ordered Si0.5Ge2.5P4 (space group Pm) by PET-OMat-S (machine-learned potential) -> unit cell volume 325.5 Å³, number of atoms in the cell 14
YCoBC (space group P4/nmm) by r²SCAN -> unit cell volume 97.04 Å³, number of atoms in the cell 8
α-tin (space group Fd-3m) by GFN1-xTB (tight binding) -> unit cell volume 275.5 Å³, number of atoms in the cell 8
Li2NbOsS6 (space group R3) by PBE -> unit cell volume (hexagonal axes) 542.4 Å³, number of atoms in the cell 30
Y2Cu2S (space group P-6m2) by r²SCAN -> unit cell volume 102.3 Å³, number of formula units Z 1, volume per atom 20.46 Å³
Sc5Ru (space group P-1) by BEEF-vdW -> unit cell volume (Z = 1) 132.0 Å³, volume per atom 21.99 Å³
rock-salt RbI (space group Fm-3m) by r2SCAN+rVV10 -> unit cell volume (8 atoms) 389.4 Å³, volume per atom 48.67 Å³
Th3P4-type hafnium(IV) nitride by r²SCAN -> unit cell volume 301.8 Å³, number of formula units Z 4
AgCd2InSe4 (space group Cm) by SOGGA -> unit cell volume (16 atoms) 439.3 Å³, volume per atom 27.46 Å³
LiBO2 (space group P21) by r2SCANh -> unit cell volume 74.56 Å³, number of atoms in the cell 8
PdNi6 (space group C2/m) by PBEsol -> unit cell volume (14 atoms) 154.9 Å³, volume per atom 11.07 Å³
LiPtH2 (space group P4/mmm) by r²SCAN -> unit cell volume (4 atoms) 35.12 Å³